First-principles data

Within r2SCAN+U, Pb3Mn5V2O16 (space group P-3m1, #164) (remark: has imaginary modes) is found to have a most negative vibrational frequency of the lattice of -53 cm^-1, an ω_max of 943 cm^-1 and a highest long-wavelength LO phonon frequency ω_LO of 938 cm^-1.
Within HISS, Ba3SrTa2O9 (space group P-3m1) (+1.2% biaxial strain in the (10-10) plane) is found to have a lowest optical phonon frequency at Γ (imaginary shown as negative) of -85.71 cm^-1.
Within HSE06 with spin–orbit coupling, holes in HgP2 (space group P63/mmc) is found to have a (PF/τ)_max (300 K) of 26 ×10¹⁰ W/(m K² s), a (PF/τ)_max (600 K) of 88 ×10¹⁰ W/(m K² s) and a (PF/τ)_max (900 K) of 160 ×10¹⁰ W/(m K² s).
Cs2AgAuTe2 (space group P-6m2) was studied in r2SCAN50, where its volume equals 36 Å³/atom.
Holes in C16H16CdN6O8 (space group P-1, #2) was studied in HSE06 with spin–orbit coupling, where its (PF/τ)_max (300 K) equals 9.2 ×10¹⁰ W/(m K² s), its (PF/τ)_max (600 K) equals 7.2 ×10¹⁰ W/(m K² s) and its (PF/τ)_max (900 K) equals 5.5 ×10¹⁰ W/(m K² s).
V2SiO5 (space group I41/amd, #141) (-4.5% [001] uniaxial strain) was studied in r²SCAN, where its unit-cell edge length a equals 5.425 Å, its c lattice constant equals 11.86 Å, its ρ_calc equals 3.996 g/cm^3, its avg. NN distance r_NN equals 1.764 Å, its shortest O–X distance (X in the first shell) equals 1.621 Å and its maximum distance from O to its first-shell neighbors equals 2.009 Å.
Within r²SCAN, VNi7As2 (space group I4/mmm, #139) is found to have an As quadrupolar coupling magnitude of 0.928 MHz and a highest nuclear quadrupole resonance frequency of arsenic of 0.464 MHz.
Cd2P3Cl (space group C2/c, #15) (for T = 300 K) was studied in r²SCAN, where its phonon thermal conductivity equals 1.8 W/mK, its lattice thermal conductivity without isotope scattering equals 1.8 W/mK, its polycrystalline lattice thermal conductivity (100 nm grain size) equals 1.3 W/mK, its lattice component of thermal diffusivity equals 1.1 mm²/s, its isochoric heat capacity per unit volume equals 1.64 MJ/(m³ K) and its heat-capacity-weighted anharmonic phonon linewidth as a percentage of frequency equals 3.2.